r²SCAN+rVV10 shifted to the HSE06 gap predicts that CsRbCa₂Sb₂ (P4mm, #99) has a calculated offset of the absorption onset above the band gap of 0.27 eV, a direct absorption edge (α = 10 μm⁻¹) of 2.72 eV, a linear absorption coefficient (direct transitions, 589 nm) of 0.00 per μm and an ideal PCE at 0.5 μm absorber thickness (direct transitions only) of 11.3 %.

r²SCAN+rVV10 shifted to the HSE06 gap predicts that LiPuSbS₄ (Imma, #74) has a calculated offset of the absorption onset above the band gap of 0.22 eV, a direct absorption edge (α = 10 μm⁻¹) of 1.39 eV, a linear absorption coefficient (direct transitions, 589 nm) of 4.6 per μm and an ideal PCE at 0.5 μm absorber thickness (direct transitions only) of 22.8 %.

r²SCAN shifted to the HSE06 gap predicts that RbCuUS₄ (P-1, #2) has a calculated offset of the absorption onset above the band gap of 0.09 eV, a direct absorption edge (α = 10 μm⁻¹) of 1.75 eV, a linear absorption coefficient (direct transitions, 589 nm) of 19 per μm and an ideal PCE at 0.5 μm absorber thickness (direct transitions only) of 29.4 %.

r²SCAN shifted to the HSE06 gap predicts that FePTe (P2₁/c, #14) has a calculated offset of the absorption onset above the band gap of 0.20 eV, a direct absorption edge (α = 10 μm⁻¹) of 2.04 eV, a linear absorption coefficient (direct transitions, 589 nm) of 18 per μm and an ideal PCE at 0.5 μm absorber thickness (direct transitions only) of 21.9 %.

r²SCAN shifted to the HSE06 gap gives YAgSe₂ (P-3m1, #164) a calculated offset of the absorption onset above the band gap of 0.47 eV, a direct absorption edge (α = 10 μm⁻¹) of 2.59 eV, a linear absorption coefficient (direct transitions, 589 nm) of 0.00 per μm and an ideal PCE at 0.5 μm absorber thickness (direct transitions only) of 10.9 %.

r²SCAN+rVV10 shifted to the HSE06 gap gives C₁₁H₁₀N₂O₃ (P2₁/m, #11) a calculated offset of the absorption onset above the band gap of 0.62 eV, a direct absorption edge (α = 10 μm⁻¹) of 3.39 eV, a linear absorption coefficient (direct transitions, 589 nm) of 0.00 per μm and an ideal PCE at 0.5 μm absorber thickness (direct transitions only) of 2.2 %.

r²SCAN+rVV10 shifted to the HSE06 gap predicts that BiSb₃Te₆ (P2₁/m, #11) has a calculated offset of the absorption onset above the band gap of 0.27 eV, a direct absorption edge (α = 10 μm⁻¹) of 1.24 eV, a linear absorption coefficient (direct transitions, 589 nm) of 63 per μm and an ideal PCE at 0.5 μm absorber thickness (direct transitions only) of 16.3 %.

r²SCAN shifted to the HSE06 gap predicts that SrP₅ (P2₁, #4) has a calculated offset of the absorption onset above the band gap of 0.13 eV, a direct absorption edge (α = 10 μm⁻¹) of 1.78 eV, a linear absorption coefficient (direct transitions, 589 nm) of 15 per μm and an ideal PCE at 0.5 μm absorber thickness (direct transitions only) of 28.2 %.